Q: What does r2SCAN+U+rVV10 give for KAgMnBr6 [P312]?
A: The mean electron effective mass is 4.70 m_e.

Q: What does r2SCAN give for Au2CdGeSe2S2 [P1]?
A: The mean electron effective mass is 0.52 m_e.